Simulation summary

Crystal; Space group; Case; Functional; Remark; Result
Bi₃InSn₂Se₈; C2/m; Sb_{Sn} defect; r2SCAN+rVV10 with HSE06 band edges; -; "transition level above valence band (+1/0) 0.65 eV; transition level below conduction band (+1/0) 0.00 eV"
CdZnTe₂; P3m1; F_{Te} defect, Wyckoff position 1a (0, 0, 0.38); DFT-HSE06; -; "transition level above valence band (+1/-1) 1.30 eV; transition level below conduction band (+1/-1) 0.39 eV"
La₃GaO₆; Cmc2₁; Laᵢ defect; DD-RSH-CAM; further charges may be stable; "transition level above valence band (+3/+1) 4.07 eV; transition level below conduction band (+3/+1) 2.67 eV"
orthorhombic perovskite CaZrO₃; -; Nb_{Zr} defect; DFT-HSE06; -; "transition level above valence band (+1/0) 4.32 eV; transition level below conduction band (+1/0) 1.34 eV; transition level above valence band (0/-1) 4.82 eV; transition level below conduction band (0/-1) 0.84 eV; transition level above valence band (-1/-2) 5.46 eV; transition level below conduction band (-1/-2) 0.20 eV"
Cd₅TeS₄; I-4m2; Cr_{Cd} defect, Wyckoff position 2a (0, 0, 0); r2SCAN+rVV10 with HSE06 band edges; -; "transition level above valence band (+1/0) 0.40 eV; transition level below conduction band (+1/0) 0.98 eV"
ordered inverse spinel Zn₂SnO₄; P4₁22; V_{Zn} defect, Wyckoff position 4a (0, 0.22, 0); r2SCAN with HSE06 band edges; -; "transition level above valence band (+2/+1) 0.68 eV; transition level below conduction band (+2/+1) 2.58 eV; transition level above valence band (-1/-2) 1.49 eV; transition level below conduction band (-1/-2) 1.77 eV"
c-Si; -; Te_{Si}–Te_{Si} complex; DFT-r2SCAN; -; "transition level above valence band (+2/+1) 0.48 eV; transition level above valence band (+1/0) 0.72 eV"
HgCdSeS; R3m; La_{Hg} defect; r2SCAN+rVV10 with HSE06 band edges; -; "transition level above valence band (+1/0) 0.69 eV; transition level below conduction band (+1/0) 0.01 eV"
amorphous LaAlO3; -; O vacancy, mean over sites; DFT-HSE06; "this method failed its lab check; a learned potential made the glass"; "transition level above valence band (-1/-2) 4.91 eV; transition level below conduction band (-1/-2) 0.36 eV; transition level above valence band (+2/0) 3.60 eV; transition level below conduction band (+2/0) 1.67 eV; transition level above valence band (0/-2) 4.85 eV; transition level below conduction band (0/-2) 0.42 eV"
Al2O3; Pna21; S on O's site, site 4a at 0.02 0.82 0.13; DD-RSH-CAM; further charges may be stable; "transition level above valence band (+4/+2) 2.51 eV; transition level below conduction band (+4/+2) 6.57 eV; transition level above valence band (+2/0) 3.01 eV; transition level below conduction band (+2/0) 6.07 eV"
Li₂GeO₃; Cmc2₁; Al_{Ge} defect; r2SCAN with HSE06 band edges; -; "transition level above valence band (+1/0) 0.56 eV; transition level below conduction band (+1/0) 5.11 eV; transition level above valence band (0/-1) 1.81 eV; transition level below conduction band (0/-1) 3.86 eV"
AlN; F-43m; S_{N} defect; r2SCAN with HSE06 band edges; -; "transition level above valence band (+1/0) 4.47 eV; transition level below conduction band (+1/0) 0.08 eV"
BaCu₂GeS₄; P3₁21; V_{Ge} defect; r2SCAN with HSE06 band edges; -; "transition level above valence band (0/-2) 1.40 eV; transition level below conduction band (0/-2) 0.99 eV"
α-quartz SiO₂; P3₂21; Naᵢ–S_{O} complex; DFT-r2SCAN; "S_O–Na_i(+3) may not be converged; the host may rearrange around S_O–Na_i(+3)"; transition level above valence band (+3/0) 1.35 eV
BaPdS₂; Cmcm; F_{S} defect; DFT-HSE06; -; "transition level above valence band (+1/0) 0.76 eV; transition level below conduction band (+1/0) 0.44 eV; transition level above valence band (0/-1) 0.86 eV; transition level below conduction band (0/-1) 0.33 eV"
Pb₃GeO₅; P2₁; F_{O} defect, Wyckoff position 2a (0.12, 0.69, 0.89); r2SCAN with HSE06 band edges; -; "transition level above valence band (+1/-1) 2.84 eV; transition level below conduction band (+1/-1) 0.46 eV"
orthorhombic Al₂Mo₃O₁₂; -; Oᵢ defect; r2SCAN with HSE06 band edges; -; "transition level above valence band (+1/0) 1.20 eV; transition level below conduction band (+1/0) 4.08 eV; transition level above valence band (0/-1) 3.26 eV; transition level below conduction band (0/-1) 2.02 eV; transition level above valence band (-1/-2) 3.48 eV; transition level below conduction band (-1/-2) 1.80 eV"
Cs₂Ni₃S₄; P6₃/mmc; V_{Cs} defect; r2SCAN+rVV10 with HSE06 band edges; -; "transition level above valence band (+1/0) 0.65 eV; transition level below conduction band (+1/0) 1.73 eV; transition level above valence band (0/-1) 0.89 eV; transition level below conduction band (0/-1) 1.49 eV"
In2AsP; P-4m2; O on P's site; DFT-HSE06; -; "transition level above valence band (+1/0) 0.88 eV; transition level below conduction band (+1/0) 0.00 eV"
a-Al₂HfO₅; -; Nb_{Hf} defect, averaged over sites; DFT-HSE06; "this method failed its lab check; a learned potential made the glass"; "transition level above valence band (+1/0) 3.61 eV; transition level below conduction band (+1/0) 2.12 eV; transition level above valence band (0/-1) 4.61 eV; transition level below conduction band (0/-1) 1.12 eV"
Ga2SbSe4; P4/nnc; Se vacancy; DFT-HSE06; -; "transition level above valence band (+2/0) 0.97 eV; transition level below conduction band (+2/0) 1.51 eV; transition level above valence band (0/-2) 1.52 eV; transition level below conduction band (0/-2) 0.96 eV; transition level above valence band (-2/-3) 2.01 eV; transition level below conduction band (-2/-3) 0.47 eV"
bixbyite In2O3; Ia-3; Ga on In's site next to Ga on In's site; PBE0; -; transition level above valence band (+1/0) 0.95 eV
HfZrO₄; Pc; La_{Zr} defect, ordered alloy phase; PBE0; the host may rearrange around La_Zr(+1); transition level above valence band (+1/0) 0.91 eV
2H-MoS₂; P6₃/mmc; Hᵢ defect; DFT-HSE06; -; "transition level above valence band (+1/0) 0.95 eV; transition level below conduction band (+1/0) 0.49 eV; transition level above valence band (0/-1) 1.19 eV; transition level below conduction band (0/-1) 0.25 eV"